crystal, case, functional, remark, defect formation energy at mid-gap [eV]
wurtz-stannite GaCd2AgS4, "Ga-on-Cd antisite (Ga_Cd), under the most favorable growth conditions for the defect", r²SCAN with HSE06 band edges, further charges may be stable, 0.05